r2SCAN meta-GGA run on Ni16Ti7Sc6 (Fm-3m) finished: electron count per formula unit in the interstitial region = 0.39
r2SCAN meta-GGA run on Ag5Mg7La (Imm2) finished: electron count per formula unit in the interstitial region = 0.13